formula; symmetry; theory; remark; result
Ag7Si2; P-3m1, #164; BEEF-vdW; -; "volume of the conventional unit cell 160.5 Å³; number of formula units Z 1; volume per atom 17.84 Å³"
BaAg2SiSeS3; Cm, #8; PET-OMat-S+D3(BJ) (machine-learned potential); -; unit cell volume (16 atoms) 371.1 Å³
Ta5W17Ge2; P4mm, #99; r²SCAN; -; cell volume V (24 atoms) 388.8 Å³
MnCo2Zn4; R-3m, #166; GAM; -; "unit-cell volume (hexagonal axes) 283.8 Å³; number of formula units Z 3"
Co3GeAl2; P4/mmm, #123; MACE-MPA-0 (machine-learned potential); -; cell volume (6 atoms) 69.91 Å³
wurtzite gallium mononitride; -; SCAN; -; "cell volume 46.78 Å³; number of atoms in the cell 4"
NbSi5CGe5; P3m1, #156; GFN1-xTB (tight binding); doubtful: it relaxed to a cell whose proportions differ from the given one's by over 8%; unit-cell volume (12 atoms) 244.8 Å³
pseudocubic cadmium indium selenide; -; GGA-PBEsol; -; cell volume V (Z = 1) 197.9 Å³
natisite-type Na2TiGeO5; -; r²SCAN; -; "cell volume 226.8 Å³; number of atoms in the cell 18"
Ni9InSn2; P-6m2; AM05; -; "volume of the unit cell 160.8 Å³; number of atoms in the cell 12"
InGa2AlO6; P2_1/m, #11; r²SCAN; -; "volume of the unit cell 222.2 Å³; number of formula units Z 2"
rutile zinc(II) fluoride; -; r²SCAN; -; "unit cell volume 69.18 Å³; number of formula units Z 2"
AcCuGe; P63/mmc; r²SCAN; -; unit cell volume (Z = 2) 143.9 Å³
AcHgIn; C2/m, #12; r²SCAN; -; "unit cell volume (Z = 4) 355.9 Å³; volume per atom 29.66 Å³"
YTe2; C2/m; r²SCAN; -; "volume of the conventional unit cell 371.2 Å³; number of formula units Z 4"
BaCaTe2; R-3m, #166; PET-MAD-S 1.6 (machine-learned potential); -; "cell volume (hexagonal axes) 453.4 Å³; number of atoms in the cell 12"